r2SCAN with spin–orbit coupling run on AgInTe2 (space group P-4m2) (remark: The undoped crystal's own electrons and holes change the coefficient by 10 μV/K or more up to 10¹⁸ per cm³ at 300 K, up to 10¹⁹ at 600 K and up to 10²⁰ at 900 K, and the second set's often at heavier doping and lower temperature too. Those values, of which some even have their sign reversed, hang on the gap, and on giving electrons and holes the same relaxation time. r2SCAN usually makes a gap too narrow. HSE06 gives these bands a gap of 0.45 eV) finished: undoped a-axis Seebeck coefficient at room temperature = -162 μV/K, undoped a-axis Seebeck coefficient at 600 K = -114 μV/K, undoped a-axis Seebeck coefficient at 900 K = -110 μV/K, c-axis Seebeck coefficient α_c (undoped, T = 300 K) = -169 μV/K, c-axis Seebeck coefficient α_c (undoped, T = 600 K) = -116 μV/K, c-axis Seebeck coefficient α_c (undoped, T = 900 K) = -109 μV/K
r2SCAN+rVV10 run on C7H14CuN4S2 (space group P21) finished: effective mass of electrons at an angle of 8° to the crystallographic a axis = 28 m_e
r2SCAN with spin–orbit coupling run on La3Co4Sn4 (space group I-43m) finished: Co orbital magnetic moment (spin quantization axis along b) = 0.069 μ_B, local orbital moment on Co for spin quantisation along the a axis = 0.080 μ_B
r2SCAN meta-GGA run on BiO12Tl2W3 (space group R-3m) finished: average volume of thallium atoms by Bader partitioning = 34.4 Å3, average volume of bismuth atoms by Bader partitioning = 15.3 Å3, average volume of tungsten atoms by Bader partitioning = 8.6 Å3, average volume of oxygen atoms by Bader partitioning = 14.8 Å3
r2SCAN meta-GGA run on CaLa2O6Ru (space group P21/c) finished: avg. Bader charge (Ca) = 1.53 e, avg. Bader charge (La) = 2.14 e, avg. Bader charge (Ru) = 1.83 e, avg. Bader charge (O) = -1.27 e
r2SCAN meta-GGA run on Cd3P3Pr (space group P63/mmc) finished: avg. Bader charge (Pr) = 1.77 e, avg. Bader charge (Cd) = 0.61 e, avg. Bader charge (P) = -1.20 e
r2SCAN+rVV10 run on C36H34N2NiO6 (space group P-1) finished: hull distance = 165 meV/atom, energy of cohesion = 5.10 eV atom⁻¹, density = 1.45 g cm⁻³
r2SCAN meta-GGA run on rock-salt ScSe finished: spread of SC gap Δ(k) over the FS, r2SCAN = 62 %, r2SCAN superconducting coherence length in the clean limit = 31 nm, r2SCAN London penetration depth λ_L in the clean limit = 51 nm, logarithmic moment ω_log of the Eliashberg spectral function at the r2SCAN level = 8.0 meV